Simulation summary

| Formula | Space group | System | Method | Remark | Result |
|---|---|---|---|---|---|
| triclinic manganic carbonate | P1̄, No. 2 | - | r2SCAN+U shifted to the HSE06 gap | - | theoretical E_onset − E_g 0.15 eV; threshold energy for direct absorption of 10 per micrometer 2.67 eV; α at 589 nm (direct transitions only) 0.00 per μm; maximum theoretical PV efficiency for a 0.5-micrometer-thick absorber (direct absorption only) 10.3 % |
| vertical MoSSe/PdSe₂ heterostructure of monolayers | - | - | r2SCAN+rVV10 with HSE06 band edges | - | conduction-band offset (MoSSe minus PdSe₂) 0.0488 eV |
| orthorhombic strontium dihydroxide | Pnma, No. 62 | - | DFT-PBEsol | - | lattice parameter a 9.783 Å; cell length b 3.880 Å; c lattice constant 5.922 Å |
| Ta3NbMo8 | Immm | - | DFT-r2SCAN | - | spectral width of the hyperbolic regime 0.00 eV; mean imaginary dielectric constant ε₂ due to interband transitions at wavelengths of 800 to 2500 nm 38 |
| Ba4Cu6F19 | I23 | - | DFT-HSE06 | - | theoretical E_g 0.00 eV |
| monoclinic Li₃Tl₂Br₅ | C2/m, No. 12 | under biaxial strain of -0.5% in the (001) plane | DFT-PBEsol | - | theoretical lowest direct bandgap 3.139 eV |
| tetragonal Ag₈Al | I4/mmm, No. 139 | - | DFT-r2SCAN | - | volume 17.0 Å^3/atom |
| Ni5GeP | P4/mmm | - | DFT-r2SCAN | - | P 3p orbital occupancy per atom 3.9; centroid of the occupied P 3p PDOS (E_F = 0) -6.05 eV |
| rhombohedral silver antimony ditelluride | R3̄m, No. 166 | hole transport | r2SCAN with spin–orbit coupling | The undoped crystal's own electrons and holes change the coefficient by 10 μV/K or more up to 10²¹ per cm³ at 300 K, up to 10²¹ at 600 K and up to 10²¹ at 900 K, and the second set's often at heavier doping and lower temperature too. Those values hang on the overlap, and on giving electrons and holes the same relaxation time. r2SCAN can close a real gap. HSE06 gives these bands no gap | (S²σ/τ)_max at T = 300 K 10 ×10¹⁰ W/(m K² s); (S²σ/τ)_max at T = 600 K 25 ×10¹⁰ W/(m K² s); (S²σ/τ)_max at T = 900 K 32 ×10¹⁰ W/(m K² s) |
| cubic YMgRhPd | F4̄3m, No. 216 | - | DFT-r2SCAN | - | E_f -0.74 eV per atom |
| orthorhombic Sr₂Cu₂O₅ | Ima2, No. 46 | - | DFT-r2SCAN | - | elastic modulus c11 112 GPa; elastic modulus c12 101 GPa; elastic modulus c13 91.6 GPa; elastic modulus c22 160 GPa; elastic modulus c23 66.2 GPa; elastic modulus c33 182 GPa |
| Y3ZnS2 | Immm | - | DFT-r2SCAN | - | optical dielectric constant (real part, 633 nm) 0.62; imaginary dielectric function ε_2(633 nm) 13 |